Calculated properties

α-CaAlF5 [C2/c]
functional: G0W0 with the Bethe-Salpeter equation (from r2SCAN)
calculated optical gap by G0W0 and the Bethe-Salpeter equation: 10.81 eV
energy of the lowest direct exciton by G0W0 and the Bethe-Salpeter equation: 10.81 eV
calculated binding energy of the exciton that the optical gap counts: 1.67 eV